At the r2SCAN+rVV10 with HSE06 band edges level, cubic aluminum phosphide (111)A grown on monoclinic ditellurium pentoxide (100), fit 2 shows a valence offset (film less substrate) of 1.21 eV and a conduction offset (film less substrate) of 0.138 eV. At the HSE06 hybrid DFT level, GaAl2P3 (No. 186) shows a calculated widest gap near the Fermi level of 2.271 eV and a calculated gap between filled and empty levels of 2.271 eV.